According to HISS, γ-TiCu in P4/nmm (+1.5% shear strain between [100] and [001]) has a lowest optical-branch frequency at the BZ center (negative for an imaginary mode) of 187.3 cm-1.